First-principles data

Within SevenNet-l3i5 (machine-learned potential), Pb2HgZn2Se5 in No. 160 is found to have a unit cell volume (hexagonal axes) of 924.5 Å³, a number of atoms in the cell of 30 and a volume per atom of 30.82 Å³.

ZrZn5Ga in No. 123 was studied in DFT-r2SCAN, where its unit cell volume (Z = 1) equals 119.2 Å³.

Within PET-MAD-S 1.6 (machine-learned potential), InAl5P3As3 in No. 8 is found to have a unit cell volume (Z = 2) of 540.6 Å³.

Mo4Te5Se3 in No. 156 was studied in r2SCAN+rVV10, where its unit cell volume equals 283.9 Å³ and its number of formula units Z equals 1.

Mg3S2Se in No. 71 was studied in PET-OMAD-S (machine-learned potential), where its unit cell volume equals 220.0 Å³ and its number of formula units Z equals 2.

Within r2SCAN+U, In7GeV8O28 in No. 1 is found to have a unit cell volume of 580.4 Å³ and a number of formula units Z of 1.

Within MACE-MPA-0+D3(BJ) (machine-learned potential), AlB3Sb4 in P-6m2 (remark: doubtful: it relaxed to a cell whose proportions differ from the given one's by over 8%) is found to have a unit cell volume (Z = 1) of 167.4 Å³.

Within r2SCAN+rVV10, LiBeN in No. 14 is found to have a unit cell volume (Z = 4) of 94.32 Å³.

Zr2Si in No. 140 was studied in DFT-PBEsol, where its unit cell volume equals 225.8 Å³ and its number of formula units Z equals 4.

Within r2SCAN+rVV10, Ta8Mo4SbSe23 in No. 8 is found to have a unit cell volume of 1555 Å³ and a number of formula units Z of 2.

InGa2AlP4 in No. 82 was studied in GFN1-xTB (tight binding), where its unit cell volume (16 atoms) equals 365.4 Å³ and its volume per atom equals 22.84 Å³.

Within r2SCAN+rVV10, Cr2Cu5Ni in No. 139 is found to have a unit cell volume (16 atoms) of 193.2 Å³.

Within DFT-PBEsol, CdZn3Se2Te2 in Pmm2 is found to have a unit cell volume of 212.0 Å³ and a number of formula units Z of 1.

Within MACE-MPA-0 (machine-learned potential), L12 NiAu3 in Pm-3m is found to have a unit cell volume of 65.39 Å³, a number of formula units Z of 1 and a volume per atom of 16.35 Å³.

Mo2VSe4Te2 in No. 156 was studied in rev-vdW-DF2, where its unit cell volume equals 202.8 Å³ and its number of atoms in the cell equals 9.

Ti2NbN3 in No. 71 was studied in PET-OMat-S (machine-learned potential), where its unit cell volume equals 121.3 Å³ and its number of atoms in the cell equals 12.

Within revPBE+D3, spodumene (LiAlSi2O6) is found to have a unit cell volume of 391.6 Å³ and a number of formula units Z of 4.

AlB3NAs3 in No. 6 was studied in GFN1-xTB (tight binding), where its unit cell volume equals 107.4 Å³ and its number of atoms in the cell equals 8.

Within MACE-MPA-0 (machine-learned potential), MnWO4 in No. 2 (remark: not the ground state) is found to have a unit cell volume (12 atoms) of 148.3 Å³.

Cr2TaNbC4 in P2/m was studied in PET-OMat-S (machine-learned potential), where its unit cell volume equals 80.77 Å³ and its number of formula units Z equals 1.

Y4Ru3In in No. 123 was studied in DFT-PBEsol, where its unit cell volume equals 163.9 Å³ and its number of formula units Z equals 1.

Sb(PO4)F2 in No. 85 was studied in DFT-r2SCAN, where its unit cell volume (Z = 2) equals 262.9 Å³.

Ni7RhGe8 in No. 2 was studied in DFT-r2SCAN, where its unit cell volume (32 atoms) equals 433.6 Å³.

Within r2SCAN+rVV10, Be2PF in No. 166 is found to have a unit cell volume (hexagonal axes) of 154.7 Å³, a number of atoms in the cell of 12 and a volume per atom of 12.89 Å³.

Cu2Te2Se in No. 2 was studied in DFT-r2SCAN, where its unit cell volume (Z = 2) equals 243.8 Å³.

orthorhombic LaYO3 in No. 62 was studied in r2SCAN+rVV10, where its unit cell volume (Z = 4) equals 302.8 Å³.

HgCdSeTe in No. 24 was studied in DFT (LDA), where its unit cell volume equals 485.1 Å³ and its number of atoms in the cell equals 16.

Ni2VGa in No. 225 was studied in DFT-PBE, where its unit cell volume equals 195.5 Å³ and its number of formula units Z equals 4.

Within DFT-PBE, RuMn3O8 in No. 6 (remark: not the ground state; doubtful) is found to have a unit cell volume (12 atoms) of 128.5 Å³.

scheelite SrWO4 in No. 88 was studied in PET-OMAD-S (machine-learned potential), where its unit cell volume equals 346.1 Å³ and its number of formula units Z equals 4.

Within PBE+D3(BJ), CdTeMoO6 in No. 113 is found to have a unit cell volume of 255.0 Å³, a number of atoms in the cell of 18 and a volume per atom of 14.17 Å³.

Within DFT-PBE, AlGaNAs in No. 25 is found to have a unit cell volume of 66.34 Å³, a number of atoms in the cell of 4 and a volume per atom of 16.59 Å³.